Computed values

[MACE-MPA-0 (machine-learned potential)] Li₂TlAsI₆ (R3̄, no. 148): lowest zone-center optical phonon frequency (negative if imaginary) = 24.62 1/cm
[r2SCAN+rVV10] VTe₄At (P1̄, no. 2): V 3d PDOS per atom integrated over occupied states = 3.9, V 3d-band center vs. VBM (occupied states) = -1.73 eV, Te 5s PDOS per atom integrated over occupied states = 1.9, Te 5s-band center vs. VBM (occupied states) = -11.19 eV, Te 5p PDOS per atom integrated over occupied states = 4.1, Te 5p-band center vs. VBM (occupied states) = -2.97 eV
[HSE06+SOC] interface of Ga₀.₃₁₂₅Al₀.₆₈₇₅N with Ga₀.₇₅Al₀.₂₅N (substrate: AlN(0001)) (remark: this method failed a lab check: barrier for holes): VBO (first layer relative to the second layer) = -0.368 eV
[r2SCAN] CsYF4 (Cmcm): bulk modulus = 34 GPa
[r2SCAN] Co₅Al₆ (Immm, no. 71), +0.8% uniaxial strain along [100]: unit cell dimension a = 4.034 Å, unit-cell parameter b = 5.553 Å, c-axis length = 11.97 Å, crystal density = 5.654 g cm⁻³, mean nearest-neighbour (NN) spacing = 2.426 Å, d_min(Al–first shell) = 2.422 Å
[r2SCAN] glassy Co₀.₄₇Fe₀.₁₃Hf₀.₁₃B₀.₂₇ (remark: a learned potential made the glass): mass per unit volume = 9.469 g cm⁻³, E_form = -0.142 eV atom⁻¹
[r2SCAN+rVV10] Y₂NiSb₄ (P4̄m2, no. 115): R at λ = 450 nm = 38 %, R at λ = 550 nm = 45 %, R at λ = 633 nm = 58 %, R at λ = 650 nm = 59 %
[HSE06] Sr₂CaTi₃O₉ (P4/mmm, no. 123): high-frequency dielectric constant ε∞ = 5.05, refraction index = 2.25, birefringence = 0.000, reflectivity below the band gap = 0.147, electronic part of the polarisability (αel) = 24.2 Å³ per formula unit